Calculated properties

| Crystal | Space group | Theory | Result |
|---|---|---|---|
| Mo3B2 | #127 | r2SCAN meta-GGA | signed spin polarisation of the current (majority +, minority −) 0.00 %; smallest unscreened plasma frequency for any polarisation direction 5.13 eV; plasma frequency maximized over polarization directions 5.96 eV; electron mean free path–resistivity product λρ_0 9.1 10⁻¹⁶ Ω m²; minimum ρλ over the transport axes 8.6 10⁻¹⁶ Ω m²; ρ × λ (worst-case axis) 10.2 10⁻¹⁶ Ω m² |
| LaCoSi2 | #63 | r2SCAN meta-GGA | signed spin polarisation of the current (majority +, minority −) 0.00 %; smallest unscreened plasma frequency for any polarisation direction 2.23 eV; plasma frequency maximized over polarization directions 5.10 eV; electron mean free path–resistivity product λρ_0 14.2 10⁻¹⁶ Ω m²; minimum ρλ over the transport axes 9.4 10⁻¹⁶ Ω m²; ρ × λ (worst-case axis) 44.6 10⁻¹⁶ Ω m² |
| TbIr4B4 | #86 | r2SCAN+rVV10 | signed spin polarisation of the current (majority +, minority −) 0.00 %; root mean square Fermi velocity 3.51 10⁵ m/s; smallest unscreened plasma frequency for any polarisation direction 1.67 eV; electron mean free path–resistivity product λρ_0 30.2 10⁻¹⁶ Ω m²; minimum ρλ over the transport axes 15.9 10⁻¹⁶ Ω m²; ρ × λ (worst-case axis) 54.8 10⁻¹⁶ Ω m² |
| Ca2Zn3Al5 | #72 | r2SCAN meta-GGA | signed spin polarisation of the current (majority +, minority −) 0.00 %; smallest unscreened plasma frequency for any polarisation direction 3.55 eV; plasma frequency maximized over polarization directions 5.18 eV; electron mean free path–resistivity product λρ_0 19.2 10⁻¹⁶ Ω m²; minimum ρλ over the transport axes 16.1 10⁻¹⁶ Ω m²; ρ × λ (worst-case axis) 26.9 10⁻¹⁶ Ω m² |
| Zr2CoAl3 | #166 | r2SCAN meta-GGA | signed spin polarisation of the current (majority +, minority −) 0.00 %; smallest unscreened plasma frequency for any polarisation direction 2.31 eV; plasma frequency maximized over polarization directions 2.96 eV; electron mean free path–resistivity product λρ_0 23.4 10⁻¹⁶ Ω m²; minimum ρλ over the transport axes 17.7 10⁻¹⁶ Ω m²; ρ × λ (worst-case axis) 27.9 10⁻¹⁶ Ω m² |
| ordered Hf0.5Ti0.5N | #166 | r2SCAN meta-GGA | signed spin polarisation of the current (majority +, minority −) 0.00 %; smallest unscreened plasma frequency for any polarisation direction 6.27 eV; plasma frequency maximized over polarization directions 7.31 eV; electron mean free path–resistivity product λρ_0 7.5 10⁻¹⁶ Ω m²; minimum ρλ over the transport axes 7.0 10⁻¹⁶ Ω m²; ρ × λ (worst-case axis) 8.7 10⁻¹⁶ Ω m² |
| Co2Ga2Ge | #164 | r2SCAN+rVV10 | signed spin polarisation of the current (majority +, minority −) 0.00 %; root mean square Fermi velocity 4.37 10⁵ m/s; smallest unscreened plasma frequency for any polarisation direction 3.81 eV; electron mean free path–resistivity product λρ_0 10.0 10⁻¹⁶ Ω m²; minimum ρλ over the transport axes 8.5 10⁻¹⁶ Ω m²; ρ × λ (worst-case axis) 15.6 10⁻¹⁶ Ω m² |